We ran DFT (r2SCAN) on S on O's site next to interstitial O in monoclinic HfO2 (P21/c) (remark: S_O–O_i(+6) has rearranged away from the named sites; S_O–O_i(+6) may not be converged; S_O–O_i(+4) has rearranged away from the named sites) and found that its transition level ε(4+/6+) measured from the VBM is 0.09 eV.
When a V(Sb) center in In2AgSbTe2 (Cmc21, orthorhombic) is calculated with hybrid DFT (HSE06), the transition level ε(1-/0) measured from the VBM is 0.07 eV and the transition level ε(1-/0) measured down from the CBM is 0.40 eV.
When a Li(Zn) center in ZnTiB2O6 (P21/c, monoclinic) is calculated with r²SCAN with HSE06 band edges (remark: further charges may be stable), the transition level ε(1-/0) measured from the VBM is 1.00 eV and the transition level ε(1-/0) measured down from the CBM is 3.38 eV.
We ran r²SCAN with HSE06 band edges on an Al(Mg) center in α-AgMgSb (remark: further charges may be stable) and found that its transition level ε(0/1+) measured from the VBM is 0.29 eV and its transition level ε(0/1+) measured down from the CBM is 0.00 eV.
We ran PBE0 on the (Fe(Ga) + Si(Ga)) complex in beta-Ga2O3 and found that its transition level ε(1+/2+) measured from the VBM is 0.77 eV and its transition level ε(0/1+) measured from the VBM is 3.74 eV.
When a Mn(Cu) center in Cu2SiS3 (Cmc21, orthorhombic) is calculated with r²SCAN with HSE06 band edges (remark: further charges may be stable), the transition level ε(0/1+) measured from the VBM is 1.75 eV and the transition level ε(0/1+) measured down from the CBM is 0.64 eV.
When a Bi(i) center in alpha-Mo3Bi2O12 is calculated with hybrid DFT (HSE06), the transition level ε(2+/3+) measured from the VBM is 2.67 eV and the transition level ε(2+/3+) measured down from the CBM is 1.01 eV.
We ran r²SCAN with HSE06 band edges on a Sm(Te) center in Zn2Te3O8 (C2/c, monoclinic) (Wyckoff site 8f, x = 0.14, y = 0.2, z = 0.05) (remark: further charges may be stable; 4f levels left out) and found that its transition level ε(0/1+) measured from the VBM is 1.24 eV, its transition level ε(0/1+) measured down from the CBM is 3.52 eV, its transition level ε(1-/0) measured from the VBM is 1.38 eV and its transition level ε(1-/0) measured down from the CBM is 3.38 eV.
We ran DD-RSH-CAM on interstitial Nb in KNb3O8 (Cmcm) and found that its transition level ε(3+/5+) measured from the VBM is 4.10 eV, its transition level ε(3+/5+) measured down from the CBM is 1.59 eV, its transition level ε(2+/3+) measured from the VBM is 4.71 eV and its transition level ε(2+/3+) measured down from the CBM is 0.98 eV.
When a Mg(In) center in ordered InAs0.875P0.125 (F-43m, cubic) (crystallographic site 16e, x/a = 0.62, y/b = 0.62, z/c = 0.62) is calculated with hybrid DFT (HSE06), the transition level ε(1-/0) measured from the VBM is 0.03 eV and the transition level ε(1-/0) measured down from the CBM is 0.51 eV.
When Cu vacancy in KCu3Te2 (C2/m) (site 4i at 0.09 0 0.41) is calculated with hybrid DFT (HSE06), the transition level ε(1-/0) measured from the VBM is 0.03 eV and the transition level ε(1-/0) measured down from the CBM is 1.33 eV.
We ran hybrid DFT (HSE06) on a V(Sb) center in ordered Ga0.5Al0.5Sb (I-42d, tetragonal) (remark: further charges may be stable) and found that its transition level ε(0/1+) measured from the VBM is 0.71 eV, its transition level ε(0/1+) measured down from the CBM is 0.70 eV, its transition level ε(3-/0) measured from the VBM is 0.78 eV and its transition level ε(3-/0) measured down from the CBM is 0.63 eV.
When a V(Ti) center in IrRhTi2As2 (Pm, monoclinic) (position 1a, x/a = 0, y/b = 0, z/c = 0) is calculated with r²SCAN with HSE06 band edges, the transition level ε(4-/3-) measured from the VBM is 0.84 eV and the transition level ε(4-/3-) measured down from the CBM is 0.88 eV.
When In vacancy in In7GaP8 (F-43m) (site 4a at 0 0 0) is calculated with hybrid DFT (HSE06) (remark: further charges may be stable), the transition level ε(3-/1+) measured from the VBM is 1.23 eV and the transition level ε(3-/1+) measured down from the CBM is 0.18 eV.
When an As(i) center in ordered GaSb0.75As0.25 (P-43m, cubic) is calculated with r²SCAN+rVV10 with HSE06 band edges, the transition level ε(0/1+) measured from the VBM is 0.20 eV, the transition level ε(0/1+) measured down from the CBM is 0.27 eV, the transition level ε(1-/0) measured from the VBM is 0.21 eV and the transition level ε(1-/0) measured down from the CBM is 0.26 eV.
When a V(S) center in MoWSe2S2 (P-6m2, hexagonal) is calculated with DD-RSH-CAM (remark: further charges may be stable), the transition level ε(1-/0) measured from the VBM is 1.04 eV and the transition level ε(1-/0) measured down from the CBM is 0.27 eV.